First-principles data

LiNbRhGa (F-43m) was studied in MACE-MPA-0 (machine-learned potential) (remark: without LO-TO splitting), where its ω_max(Γ) equals 425 1/cm.